According to r²SCAN+rVV10, VMo2Te6 [C2/m] has an energy above hull of 81 meV/atom, a cohesive energy of 3.86 eV/atom, a states at Fermi level of 0.37 per eV per atom, an unenhanced Sommerfeld coefficient of 7.74 mJ/(mol K²), a density of 7.10 g/cm³ and a formation energy with spin-orbit coupling of -0.303 eV/atom.
At the PBEsol+DMFT level, Co3Al2 [R-3m] (-0.8% uniaxial strain along [0001]) shows an electronic heat capacity coefficient γ of 45.195 mJ/(mol K²).
At the r²SCAN level, A15 Nb3Sb shows an energy above hull of 0.0 meV/atom, a cohesive energy of 5.82 eV/atom, a states at Fermi level of 0.33 per eV per atom, an unenhanced Sommerfeld coefficient of 3.12 mJ/(mol K²), a density of 9.03 g/cm³ and a formation energy with spin-orbit coupling of -0.363 eV/atom. In the lab, it shows a Sommerfeld coefficient of 4.4 mJ/(mol K²) (A15, heat capacity) and a density of 8.83 g/cm³ (β-W).
At the r²SCAN level, Mg14HfZr [Pm] shows an energy above hull of 40 meV/atom, a cohesive energy of 2.21 eV/atom, a states at Fermi level of 0.49 per eV per atom, an unenhanced Sommerfeld coefficient of 18.4 mJ/(mol K²), a density of 2.83 g/cm³ and a formation energy with spin-orbit coupling of 0.037 eV/atom.
According to PBEsol+DMFT, Ni2Si3Ge [Pn-3m] has an electronic heat capacity coefficient γ of 4.200 mJ/(mol K²).
According to PBEsol+DMFT, Ti2Rh [I4/mmm] has an electronic heat capacity coefficient γ of 3.684 mJ/(mol K²). Experimentally, Ti2Rh (phase not stated) has a Sommerfeld coefficient of 4.74 mJ/(mol K²) (low-temperature specific heat).
At the PBEsol+DMFT level, Y3Ni3Cd2N2 [R-3m] shows an electronic heat capacity coefficient γ of 11.84 mJ/(mol K²).
According to r²SCAN, EuCu2Sn2 [C2/m] has an energy above hull of 0.0 meV/atom, a cohesive energy of 3.70 eV/atom, a states at Fermi level of 0.60 per eV per atom, an unenhanced Sommerfeld coefficient of 7.00 mJ/(mol K²), a density of 7.97 g/cm³ and a formation energy with spin-orbit coupling of -0.400 eV/atom.
According to r²SCAN, Y6Mg23Ga [Fm-3m] has an energy above hull of 0.0 meV/atom, a cohesive energy of 2.36 eV/atom, a states at Fermi level of 0.48 per eV per atom, an unenhanced Sommerfeld coefficient of 34.2 mJ/(mol K²) and a density of 2.63 g/cm³.
According to r²SCAN, Ca3NiPd2Pt6 [R-3m] has an energy above hull of 20 meV/atom, a cohesive energy of 5.19 eV/atom, a states at Fermi level of 0.52 per eV per atom, an unenhanced Sommerfeld coefficient of 14.8 mJ/(mol K²), a density of 12.11 g/cm³ and a formation energy with spin-orbit coupling of -0.740 eV/atom.
According to r²SCAN, ScTa4S8 [P63/mmc] has an energy above hull of 0.0 meV/atom, a cohesive energy of 6.06 eV/atom, a states at Fermi level of 0.34 per eV per atom, an unenhanced Sommerfeld coefficient of 10.5 mJ/(mol K²), a density of 6.83 g/cm³ and a formation energy with spin-orbit coupling of -1.474 eV/atom.
At the r²SCAN level, Pd4Au4In [I4/mmm] shows an energy above hull of 58 meV/atom, a cohesive energy of 3.83 eV/atom, a states at Fermi level of 0.34 per eV per atom, an unenhanced Sommerfeld coefficient of 7.20 mJ/(mol K²), a density of 14.8 g/cm³ and a formation energy with spin-orbit coupling of -0.230 eV/atom.
According to r²SCAN+U, NbV2O6 [P1] has an isochoric heat capacity (50 K) of 14.4 J/(mol K), an isochoric heat capacity (100 K) of 54.9 J/(mol K), an isochoric heat capacity (200 K) of 125.1 J/(mol K), an isochoric heat capacity (298 K) of 164.7 J/(mol K), an isochoric heat capacity (600 K) of 205.2 J/(mol K) and an isochoric heat capacity (1000 K) of 216.9 J/(mol K).
According to r²SCAN, Mo2Ni3Si Laves phase has an energy above hull of 7 meV/atom, a cohesive energy of 5.33 eV/atom, a states at Fermi level of 0.72 per eV per atom, an unenhanced Sommerfeld coefficient of 10.20 mJ/(mol K²) and a density of 9.11 g/cm³.
At the r²SCAN+rVV10 level, Co5PtTe12 [C2/m] shows an energy above hull of 33 meV/atom, a cohesive energy of 3.60 eV/atom, a states at Fermi level of 0.42 per eV per atom, an unenhanced Sommerfeld coefficient of 17.8 mJ/(mol K²), a density of 7.93 g/cm³ and a formation energy with spin-orbit coupling of -0.198 eV/atom.
At the PBEsol+DMFT level, HfVP [P-62m] shows an electronic heat capacity coefficient γ of 12.864 mJ/(mol K²).